{"formula": "InPS₂Se₂", "sg": "C2", "xc": "r2SCAN+D3(BJ)", "unit cell volume [Å³]": 311.5, "number of formula units Z": 2}
{"formula": "BiInTe", "sg": "P-3m1", "xc": "r2SCAN+rVV10", "unit cell volume [Å³]": 219.5, "number of formula units Z": 2}
{"formula": "CdHgZn5S7", "sg": "R3m", "xc": "r2SCAN+D4", "unit cell volume (hexagonal axes, 42 atoms) [Å³]": 879.6, "volume per atom [Å³]": 20.94}
{"formula": "H₄MgNb₂", "sg": "R-3m", "xc": "DFT-r2SCAN", "unit cell volume (hexagonal axes, 21 atoms) [Å³]": 203.5}
{"formula": "IrMgP", "sg": "Pmc2₁", "xc": "DFT-r2SCAN", "unit cell volume (Z = 4) [Å³]": 197.0}
{"formula": "GeP", "sg": "C2/m", "xc": "r2SCAN+D3(BJ)", "unit cell volume [Å³]": 173.2, "number of formula units Z": 4, "volume per atom [Å³]": 21.65}
{"formula": "Co₂Hf₃Ru₂Si₅", "sg": "Pmm2", "xc": "BEEF-vdW", "unit cell volume [Å³]": 195.7, "number of formula units Z": 1, "volume per atom [Å³]": 16.31}
{"formula": "Y2Se2Te", "sg": "Immm", "xc": "PET-OMAD-S+D3(BJ) (machine-learned potential)", "unit cell volume [Å³]": 290.2, "number of atoms in the cell": 10}
{"formula": "GeMn₅", "sg": "P-1", "xc": "DFT-r2SCAN", "unit cell volume (6 atoms) [Å³]": 86.40, "volume per atom [Å³]": 14.40}
{"formula": "LaNaOS", "sg": "P4/nmm", "xc": "MACE-MPA-0 (machine-learned potential)", "unit cell volume [Å³]": 159.9, "number of formula units Z": 2}
{"formula": "ReSTe", "sg": "F-43m", "xc": "PET-OMAD-S (machine-learned potential)", "unit cell volume (Z = 16) [Å³]": 1012}
{"formula": "KMg3CdP3", "sg": "Pmm2", "xc": "mBEEF", "unit cell volume [Å³]": 191.2, "number of atoms in the cell": 8}